Calculated properties

We ran DFT-HSE06 on TiTaSi (space group P4/nmm) and found that its cell volume (6 atoms) is 98.44 Å³ and its volume per atom is 16.41 Å³. When LiWN2 (space group R3m) is calculated with DFT-r2SCAN, the cell volume (hexagonal axes) is 116.9 Å³ and the number of atoms in the cell is 12. When α-zirconium tungstate is calculated with BEEF-vdW, the cell volume is 806.5 Å³ and the number of atoms in the cell is 44. We ran r2SCAN+rVV10 on MgBe2S3 (space group R3m) and found that its cell volume (hexagonal axes) is 287.6 Å³ and its number of formula units Z is 3. We ran DFT-r2SCAN on fcc yttrium (space group Fm-3m) and found that its cell volume is 132.8 Å³, its number of atoms in the cell is 4 and its volume per atom is 33.20 Å³. When Fe2CoPd (space group P-6m2) is calculated with DFT-PBE, the cell volume (4 atoms) is 50.78 Å³. When ZrTiSi2O8 (space group I-4m2) is calculated with PET-MAD-S 1.6+D3(BJ) (machine-learned potential), the cell volume is 246.5 Å³ and the number of formula units Z is 2. When ordered Mg0.25Cd0.25Zn0.5Se (space group Cm) is calculated with DFT-HSE06, the cell volume (16 atoms) is 405.2 Å³ and the volume per atom is 25.33 Å³.